Simulation summary

At the r2SCAN level, Ga3In2As4Sb in Cm shows a lowest zone-center optical phonon frequency (negative if imaginary) of 50.99 1/cm.

According to PET-OMAD-S (machine-learned potential), tetragonal AgCuHgSnTe4 in I-4, #82 has a lowest zone-center optical phonon frequency (negative if imaginary) of 26.10 1/cm.

At the r2SCAN level, orthorhombic Pd5Zn in Cmmm, #65 shows a lowest zone-center optical phonon frequency (negative if imaginary) of 114.8 1/cm.

At the r2SCAN level, rhombohedral Ni3O6Pt in R3, #146 shows a lowest zone-center optical phonon frequency (negative if imaginary) of 183.1 1/cm.